Simulation summary

Within r2SCAN, C2PtZr4 [Cmcm, no. 63] is found to have an elastic constant C44 of 88.5 GPa, an elastic constant C55 of 104 GPa and an elastic constant C66 of 120 GPa.

Au5Mg [C2/m, no. 12] was studied in r2SCAN, where its average interband dielectric loss factor ε″ over the 800–2500 nm band equals 29.

Within r2SCAN, Hg2S2Te3Zn3 [Imm2, no. 44] (-2% strain applied along the [100] axis) is found to have an average volume per atom of 27.0 Å³ per atom.

Within r2SCAN, the neutral V_O defect in Ba2C2F3O6Y [Pbcn, no. 60] (lattice site 8d, (x, y, z) = (0.2, 0.12, 0.86), μ_O at the O-rich limit) is found to have a defect formation enthalpy ΔH_f of 4.81 eV.